DFT results

crystal, space group, theory, refractive index calculated with the PBEsol functional, Δn (PBEsol)
K2GeAs2, "Ibam, orthorhombic", "PBEsol, on the structure from r2SCAN+rVV10, of the electrons alone, at long wavelengths", 2.688, 0.720